r²SCAN run on Y₂Ni₃Si₅ (#72) finished: states at the Fermi level per eV per atom of its element (Y 4d) = 0.28, states at the Fermi level per eV per atom of its element (Ni 3d) = 0.26, states at the Fermi level per eV per atom of its element (Si 3p) = 0.17
PET-OMat-S (machine-learned potential) run on aluminum nitride (#216) finished: mean lattice thermal conductivity at 300 K = 278.2 W/(m K), mean lattice thermal conductivity at 300 K with a single isotope of each element = 278.6 W/(m K); vs measured: AlN (P63mc): thermal conductivity = 250 W/(m K) (ceramic)